* Mg2ScUO6 (R3, #146): HSE06 hybrid DFT calculated least direct gap 4.04 eV
* KNaMg2H2F4 (Cmmm): HSE06 hybrid DFT calculated least direct gap 6.95 eV
* WO3 (P212121, #19): HSE06 hybrid DFT calculated least direct gap 3.11 eV, calculated band gap with spin-orbit coupling 3.08 eV, calculated least direct gap with spin-orbit coupling 3.08 eV [measured: WO3 (P21/c): smallest direct gap 3.5 eV (direct optical gap, photoelectrochemical), band gap 2.7 eV (indirect)]
* Ag3OF2 (C2/m, #12): r2SCAN meta-GGA calculated least direct gap 0.47 eV
* Ba2LaGaS5 (Pbcm, #57): r2SCAN meta-GGA calculated least direct gap 2.41 eV
* C4H6MnN6O3 (P21/c, #14): HSE06 hybrid DFT calculated least direct gap 4.86 eV
* RaBi2Te4 (Pnma): HSE06 hybrid DFT calculated least direct gap 1.44 eV, calculated band gap with spin-orbit coupling 0.46 eV
* KPr2TaO6 (C2/m, #12): r2SCAN meta-GGA (remark: 4f levels left out) calculated least direct gap 4.21 eV, calculated band gap with spin-orbit coupling 4.10 eV, calculated least direct gap with spin-orbit coupling 4.21 eV
* zinc blende MgS: HSE06 hybrid DFT calculated least direct gap 4.53 eV
* ordered ZnSe0.5S0.5 (P-4m2, #115): HSE06 hybrid DFT calculated least direct gap 2.82 eV
* Rb2GeB4O9 (P21, #4): HSE06 hybrid DFT calculated least direct gap 6.03 eV, calculated band gap with spin-orbit coupling 6.03 eV
* Fr4RbAu5 (I4/m, #87): HSE06 hybrid DFT calculated least direct gap 2.19 eV, calculated band gap with spin-orbit coupling 2.11 eV
* Cu2Fe3PdO8 (R-3m, #166): HSE06 hybrid DFT calculated least direct gap 0.69 eV
* Ba2Ta2O7 (Cmcm, #63): HSE06 hybrid DFT calculated least direct gap 4.50 eV, calculated band gap with spin-orbit coupling 4.44 eV, density 7.61 g/cm³, energy above competing phases 5 meV/atom
* Ca2GeTe4 (Pnma, #62): HSE06 hybrid DFT calculated least direct gap 1.65 eV, calculated band gap with spin-orbit coupling 1.26 eV, calculated least direct gap with spin-orbit coupling 1.37 eV
* Rb5LiO2Se (P4/mmm, #123): HSE06 hybrid DFT calculated least direct gap 2.07 eV, calculated band gap with spin-orbit coupling 2.05 eV
* Ba2Fe3O6(O2) (I222): HSE06 hybrid DFT calculated least direct gap 2.54 eV, density 3.89 g/cm³, energy above competing phases 47 meV/atom
* TlCoCrSe3 (P21/m, #11): HSE06 hybrid DFT calculated least direct gap 1.04 eV, calculated band gap with spin-orbit coupling 0.84 eV
* Ra2VBr6 (P21/c): HSE06 hybrid DFT calculated least direct gap 4.20 eV, calculated band gap with spin-orbit coupling 4.14 eV
* hexagonal-diamond Ge: HSE06 hybrid DFT calculated least direct gap 0.39 eV
* K3Bi(PO4)2 (P21/m): r2SCAN meta-GGA calculated least direct gap 4.72 eV, calculated band gap with spin-orbit coupling 3.70 eV
* Sr2InVO6 (Fm-3m, #225): r2SCAN meta-GGA calculated least direct gap 2.05 eV
* BaZn2(BO3)2 (P212121, #19): HSE06 hybrid DFT calculated least direct gap 5.32 eV
* CrTi3Sn2(PO4)6 (R3, #146): HSE06 hybrid DFT calculated least direct gap 1.24 eV, calculated band gap with spin-orbit coupling 1.24 eV